[r²SCAN with the RPA's correction] scheelite-type barium molybdate(VI), neutral oxygen vacancy defect (Vac_O): energy of a vacancy of O with the RPA's correction = 5.00 eV